r2SCAN meta-GGA gives orthorhombic lanthanum scandate [Pnma] an electron-phonon coupling λ with 0.05 electrons per atom in r2SCAN of 0.365, a logarithmic mean energy of the phonons that couple with 0.05 electrons per atom in r2SCAN of 23.3 meV, a superconducting temperature by anisotropic theory with 0.05 electrons per atom in r2SCAN of 0.6 K and a superconducting temperature with 0.05 electrons per atom in r2SCAN of 0.5 K.
r2SCAN+rVV10 predicts that AuInCl4 [I-4] has a distance to the next valence band of 0.00 eV.
r2SCAN + SOC gives C17H15ClO5 [P-1] a r2SCAN gap with the coupling of 2.42 eV.
r2SCAN+rVV10 shifted to the HSE06 gap gives CsTiPS5 [P-1] a refractive index at long wavelengths of 2.34, an electronic permittivity of 5.48, a refractive index at 589 nm of 2.64, a birefringence at long wavelengths of 0.276, a birefringence at 589 nm of 0.528 and an onset of direct absorption at 1 per μm of 2.34 eV.
SOGGA predicts that AlKS₂ [R3̄m] (remark: without LO-TO splitting) has a highest zone-center phonon frequency of 426 cm-1.
r2SCAN meta-GGA gives La2Zn [I4/mmm] a quadrupole coupling size (Zn) of 3.79 MHz and a highest NQR line (Zn) of 1.14 MHz.
r2SCAN with HSE06 band edges predicts that the Ir₂P/6H-SiC(0001̄) metal-semiconductor junction (remark: this method failed its lab check) has an electron barrier of 0.93 eV and a hole barrier of 1.98 eV.
r2SCAN+rVV10 predicts that the (100) surface plane of MgTe (magnesium telluride) [F4̄3m] has a surface energy of 0.64 J/m2.